DFT results

According to rev-vdW-DF2, PbSrSbBr (space group R3m, No. 160) has an extinction coefficient k at 193 nm of 1.407.